DFT (r2SCAN) predicts that IrInSb (space group F-43m) has a crystal density of 11.02 g/cc, an atomization energy per atom of 4.30 eV per atom and a N(E$_{F}$) of 0.44 per eV per atom.

DFT (r2SCAN) gives Ac$_{4}$Mn (space group P$\bar{3}$m1) a crystal density of 7.70 g/cc, an atomization energy per atom of 3.33 eV per atom and a N(E$_{F}$) of 0.863 per eV per atom.

r2SCAN, from the Fermi surface predicts that ScReC$_{2}$ (space group P6$_{3}$/mmc) has an average plasma frequency of 1.96 eV.

hybrid DFT (HSE06) gives K3Al2V3O12 (space group Ia-3d) a calculated smallest direct band-gap energy E$_{g}$,dir of 4.87 eV.

PBE, from the optical spectrum gives Y2Cu2In (space group P4/mbm) (wavelength: 633, thickness: 10) a plasma frequency of the conduction electrons of 3.82 eV.

DFT-PBEsol gives rock-salt ZnO (space group Fm-3m) a polycrystalline shear modulus in the Voigt-Reuss-Hill approximation of 69.88 GPa, an E$_{VRH}$ of 186.7 GPa, an elastic constant C$_{11}$ of 259.6 GPa, an elastic constant C$_{12}$ of 154.4 GPa and an elastic constant C$_{44}$ of 84.50 GPa. In experiments on ZnO (P63mc), the shear modulus is 44.2 GPa. In experiments on ZnO (hexagonal, P63mc), the Young's modulus is 122 GPa (polycrystal, 293 K).

DFT (r2SCAN) predicts that GeSiS4 (space group I-4) has a crystal density of 2.72 g/cc, a formation energy with respect to competing phases of 9 meV atom⁻¹ and an atomization energy per atom of 3.97 eV per atom.

DFT (r2SCAN) gives Pa2NiSi3 (space group P-6m2) a mean atomic volume of 17.9 Å³/atom.

r2SCAN+D4 predicts that PtXeF$_{6}$ (space group P$\bar{1}$) has a mean atomic volume of 16.8 Å³/atom.

r2SCAN+U+rVV10 predicts that LaAcNi$_{2}$O$_{5}$ (space group P4/mmm) has a maximum local magnetic moment of 1.53 Bohr magnetons, a magnetic polarization J of 0.00 T and an E(lowest non-FM order) − E(FM) of -139 meV per magnetic atom.

r2SCAN+rVV10 predicts that Ga$_{3}$IrSe$_{3}$ (space group Pmn2$_{1}$) has an E$_{f}$ of -0.57 eV per atom.

DFT-PBE gives TaW2BP2 (space group Amm2) a crystal density of 12.67 g/cc, a formation energy with respect to competing phases of 52 meV atom⁻¹, an atomization energy per atom of 6.89 eV per atom and a N(E$_{F}$) of 0.36 per eV per atom.